Calculated properties

[AMSET without the carriers' screening of phonons (r²SCAN's bands fitted to HSE06's, with spin-orbit coupling)] LiAlTe2 (lithium aluminum telluride) (I-42d, No. 122): share of polar phonons in the pure crystal's scattering of electrons at 600 K = 95 %, ratio of the best axis's peak power factor with electrons at 600 K by AMSET to the worst axis's at that doping = 1.1, peak power factor with electrons at 600 K by AMSET along the best axis = 16.0 μW/(cm K²), conductivity with 10¹⁹ electrons per cm³ at 600 K by AMSET = 43 S/cm, mobility with 10¹⁹ electrons per cm³ at 600 K by AMSET = 27 cm²/(V s)
[AMSET without the carriers' screening of phonons (r²SCAN's bands fitted to HSE06's, with spin-orbit coupling)] GaCsS2-mC16: share of polar phonons in the pure crystal's scattering of electrons at 600 K = 98 %, ratio of the best axis's peak power factor with electrons at 600 K by AMSET to the worst axis's at that doping = 11.3, peak power factor with electrons at 600 K by AMSET along the best axis = 6.2 μW/(cm K²), conductivity with 10¹⁹ electrons per cm³ at 600 K by AMSET = 18 S/cm, mobility with 10¹⁹ electrons per cm³ at 600 K by AMSET = 11 cm²/(V s)